Simulation summary

Formula, Symmetry, Method, Remark, Result
anorthite (CaAl2Si2O8), P-1, DFT (r2SCAN), without LO-TO splitting, highest zone-center phonon frequency 1162 cm⁻¹
BaYTl2, P4/mmm, DFT (r2SCAN), -, width of hyperbolic range 0.00 eV; mean interband ε2 from 800 to 2500 nm 22
RaCaFe4O8, P-31m, r2SCAN+U shifted to the HSE06 gap, -, refractive index at long wavelengths 1.99; electronic permittivity 3.97; refractive index at 589 nm 2.05; birefringence at long wavelengths 0.025; birefringence at 589 nm 0.033; Abbe number 22
YScMn2Ge2C, Cm, DFT (r2SCAN), -, elastic constant (C46) 4.1 GPa
KSc(SeO3)2, P63mc, DFT (r2SCAN), -, "electrons per atom (filled shells, O 2p) 4.9; band centre from the valence band top (filled shells, O 2p) -2.49 eV"
Fe2TiIn, P4/mmm, DFT (r2SCAN), -, log moment slope with log volume 1.06; hydrostatic bulk modulus 104 GPa
Ni9IrGa2, P4/mmm, DFT (r2SCAN), -, interband ε2 (0.5 eV) 71; interband ε2 (0.75 eV) 63; interband ε2 (1 eV) 60; interband ε2 (1.25 eV) 51; interband ε2 (1.5 eV) 41; interband ε2 (2 eV) 25
C6H4N6O8Pb3, C2/c, r2SCAN+rVV10, -, elastic constant (C11) 93.4 GPa; elastic constant (C12) 29.6 GPa; elastic constant (C13) 32.1 GPa; elastic constant (C22) 33.1 GPa; elastic constant (C23) 27.3 GPa; elastic constant (C33) 58.3 GPa